Simulation summary

## Nb3WSe2S6 [Imm2]
r2SCAN+rVV10 results
W-site Vzz: -16.3 ×10²¹ V/m²
EFG asymmetry (W): 0.22
Se-site Vzz: -4.45 ×10²¹ V/m²
EFG asymmetry (Se): 0.55

## BaZn(SeO3)2 [P21/c]
DFT (r2SCAN) results
Raman shift of the strongest line: 857 1/cm
% of total integrated Raman intensity in the dominant peak: 28
Raman efficiency dS/dΩ of the most intense line: 180 ×10⁻⁹ per cm per sr
total Raman scattering efficiency: 660 ×10⁻⁹ per cm per sr
Tr(ε∞)/3: 3.14